| formula | symmetry | method | magnetic moment [μB/atom] |
|---|---|---|---|
| In₂SiPo | I4̄2d, #122 | HSE06+D3 | 0.00 |
| Li₃MnH₇ | Cm, #8 | DFT-r2SCAN | 0.00 |
| TaRuCoGa | F4̄3m, #216 | DFT-HSE06 | 0.25 |
| NaTl₃Cu₄Te₂O₁₂ | C2/m, #12 | r2SCAN+U | 0.00 |
| Mn₅Rh₆Zn | Immm, #71 | DFT-r2SCAN | 0.00 |
| Co₄InAs₃ | Imm2, #44 | DFT-r2SCAN | 0.00 |
| Mn₂CrO₆ | P4₂/mnm, #136 | DFT-r2SCAN | 0.00 |
| Ba₂Mn₃Sb₂O₂ | I4/mmm, #139 | DFT-r2SCAN | 0.00 |
| EuWF₆ | C2/m, #12 | r2SCAN+U | 0.00 |
| BiNi2F9 | P321 | MS0 | 0.17 |
| LiNiPa₂S₅ | Cmc2₁, #36 | DFT-r2SCAN | 0.14 |
| BaGe2O3 | R32 | DFT-r2SCAN | 0.00 |
| Zr₄VRu₅ | P4/mmm, #123 | DFT-r2SCAN | 0.00 |
| Zn₂NBr | Pnma, #62 | DFT-HSE06 | 0.00 |
| V₃Ru₂Ga₂ | R3̄m, #166 | DFT-r2SCAN | 0.00 |
| Pb2La2O7 | Fd-3m | DFT-r2SCAN | 0.00 |